First-principles data

According to r²SCAN, Bi1 Ca1 O5 P1 (space group P-1) (evaluated at temperature T = 300 K) has a lattice thermal conductivity of 2.7 W/(m K), an isotopically pure lattice thermal conductivity of 2.7 W/(m K), a lattice thermal conductivity in 100 nm grains of 2.1 W/(m K), a lattice thermal diffusivity of 1.3 mm²/s, an isochoric heat capacity of 2.14 MJ/(m³ K) and a heat capacity weighted anharmonic linewidth percent of frequency of 3.0.

According to r²SCAN, La1 N4 Sr2 Ta1 (space group Pmn21) (evaluated at temperature T = 600 K) has a lattice thermal conductivity of 3.6 W/(m K), an isotopically pure lattice thermal conductivity of 3.6 W/(m K), a lattice thermal conductivity in 100 nm grains of 2.8 W/(m K), a lattice thermal diffusivity of 1.8 mm²/s, an isochoric heat capacity of 2.00 MJ/(m³ K) and a heat capacity weighted anharmonic linewidth percent of frequency of 3.7.

At the r²SCAN level, SrSiF (space group R-3m) (at 600 K) shows a lattice thermal conductivity (a) of 4.5 W/(m K), a lattice thermal conductivity (b) of 4.5 W/(m K) and a lattice thermal conductivity (c) of 2.6 W/(m K).

According to r²SCAN, Bi1 Ca1 O3 (space group R3) (evaluated at temperature T = 300 K) has a lattice thermal conductivity of 3.6 W/(m K), an isotopically pure lattice thermal conductivity of 3.6 W/(m K), a lattice thermal conductivity in 100 nm grains of 2.3 W/(m K), a lattice thermal diffusivity of 1.6 mm²/s, an isochoric heat capacity of 2.32 MJ/(m³ K) and a heat capacity weighted anharmonic linewidth percent of frequency of 3.0.

At the r²SCAN+U level, Al1 Co1 Mn1 O4 (space group P4122) (evaluated at temperature T = 300 K) shows a lattice thermal conductivity of 16 W/(m K), an isotopically pure lattice thermal conductivity of 16 W/(m K), a lattice thermal conductivity in 100 nm grains of 8.3 W/(m K), a lattice thermal diffusivity of 5.3 mm²/s, an isochoric heat capacity of 2.98 MJ/(m³ K) and a heat capacity weighted anharmonic linewidth percent of frequency of 1.4.

At the r²SCAN level, Li2CaGeO4 (space group I-42m) (at 300 K) shows a lattice thermal conductivity of 7.5 W/(m K), an isotopically pure lattice thermal conductivity of 7.7 W/(m K), a lattice thermal conductivity in 100 nm grains of 5.8 W/(m K), a lattice thermal diffusivity of 2.7 mm²/s, an isochoric heat capacity of 2.81 MJ/(m³ K) and a heat capacity weighted anharmonic linewidth percent of frequency of 1.9.

At the r²SCAN+rVV10 level, Be1 Li2 Si1 Te4 (space group I-4) (evaluated at temperature T = 600 K) shows a lattice thermal conductivity of 2.7 W/(m K), an isotopically pure lattice thermal conductivity of 2.7 W/(m K), a lattice thermal conductivity in 100 nm grains of 1.8 W/(m K), a lattice thermal diffusivity of 1.8 mm²/s, an isochoric heat capacity of 1.48 MJ/(m³ K) and a heat capacity weighted anharmonic linewidth percent of frequency of 5.7.

At the r²SCAN level, Al1 Pt2 (space group Pnma) (evaluated at temperature T = 600 K) (remark: metallic, and in good metals electrons carry most of the heat; the lattice part leaves out scattering by electrons, so may be too high) shows a lattice thermal conductivity (a) of 1.4 W/(m K), a lattice thermal conductivity (b) of 1.4 W/(m K) and a lattice thermal conductivity (c) of 0.99 W/(m K).

According to r²SCAN+U, Ca2MnSbO6 (space group P21/m) (at 600 K) has a lattice thermal conductivity of 2.7 W/(m K), an isotopically pure lattice thermal conductivity of 2.7 W/(m K), a lattice thermal conductivity in 100 nm grains of 2.3 W/(m K), a lattice thermal diffusivity of 0.81 mm²/s, an isochoric heat capacity of 3.28 MJ/(m³ K) and a heat capacity weighted anharmonic linewidth percent of frequency of 5.2.

At the r²SCAN level, Ca2 Co1 Cu1 N2 (space group Pmmm) (evaluated at temperature T = 300 K) shows a lattice thermal conductivity of 18 W/(m K), an isotopically pure lattice thermal conductivity of 19 W/(m K), a lattice thermal conductivity in 100 nm grains of 14 W/(m K), a lattice thermal diffusivity of 8.0 mm²/s, an isochoric heat capacity of 2.30 MJ/(m³ K) and a heat capacity weighted anharmonic linewidth percent of frequency of 1.1.

According to r²SCAN, Er(SeO3)F (space group P21/c) (at 600 K) has a lattice thermal conductivity (a) of 2.0 W/(m K), a lattice thermal conductivity (b) of 1.5 W/(m K) and a lattice thermal conductivity (c) of 1.5 W/(m K).

At the r²SCAN level, Gd6 O12 W1 (space group R-3) (evaluated at temperature T = 300 K) shows a lattice thermal conductivity of 4.0 W/(m K), an isotopically pure lattice thermal conductivity of 4.0 W/(m K), a lattice thermal conductivity in 100 nm grains of 2.7 W/(m K), a lattice thermal diffusivity of 1.7 mm²/s, an isochoric heat capacity of 2.38 MJ/(m³ K) and a heat capacity weighted anharmonic linewidth percent of frequency of 2.6.